r²SCAN gives calcium iridium oxide (Ca₃IrO₆) (No. 14) an ω_max of 742 1/cm, an average phonon frequency of 333 1/cm, a Debye temperature Θ_D based on the mean phonon frequency ⟨ω⟩ of 639 K, a largest phonon DOS gap of 93 1/cm, a zero-point energy correction of 61.9 meV atom⁻¹ and a constant-volume specific heat (Cv, 298 K) of 0.482 kJ/(kg K).
r²SCAN predicts that Heusler ScCo₂Sn (remark: metallic, and in good metals electrons carry most of the heat) has a bulk-to-shear modulus ratio of 1.45, a longitudinal sound velocity of 5.59 km/s, a transverse sound velocity of 3.35 km/s, a Debye sound velocity v_D of 3.71 km/s, a T_Debye of 447 K and a κ_L,min of 1.1 W/m-K.
r²SCAN+rVV10 predicts that Sb₂Te (No. 63) has a bare intraband plasma frequency ħω_p of 7.77 eV, a minimum unscreened ħω_p over polarizations of 6.87 eV, a ħω of the lowest plasmon of 5.45 eV, a LSPR quality factor −ε′/ε″ (λ = 633 nm) of 2.6, an opaque-surface solar absorptance α_sol of 11 % and a luminous transmittance of a 10 nm thick film of 20 %.
r²SCAN predicts that Mg2AgGaSe4 (I-42m) (+3.38% shear strain between [100] and [001]) has a lowest zone-centre optic mode frequency (negative when imaginary) of 46.94 1/cm, an ε_∞ (isotropic average) of 5.538 and a direction-averaged n(0) of 2.353.
r²SCAN predicts that intermetallic La₂Au₄Ga₃Al (No. 115) has an interband ε_2 at 0.5 eV of 68, an interband ε_2 at 0.75 eV of 33, an interband ε_2 at 1 eV of 27, an interband ε_2 at 1.25 eV of 22, an interband ε_2 at 1.5 eV of 17 and an interband ε_2 at 2 eV of 17.
HSE06 with spin–orbit coupling predicts that n-type carriers in calcium phosphide (CaP) (No. 189) has a (PF/τ)_max (300 K) of 19 ×10¹⁰ W/(m K² s), a (PF/τ)_max (600 K) of 58 ×10¹⁰ W/(m K² s) and a (PF/τ)_max (900 K) of 100 ×10¹⁰ W/(m K² s).
r²SCAN predicts that Ca2SnSbO6 (P21/m) has a luminous transmittance of a 10 nm thick film of 78 %, an energy width ΔE of the hyperbolic window of 1.02 eV and an average imaginary part of the interband relative permittivity (800–2500 nm) of 0.02.
r²SCAN gives protactinium hydride (Pa₄H₁₅) (No. 220) a site-projected magnetic moment of Pa of 0.77 Bohr magnetons.